Simulation summary

DFT (PBEsol) gives Zn$_{4}$Si$_{3}$GeN$_{8}$ (No. 1) (1.5 GPa) a static relative permittivity of 10.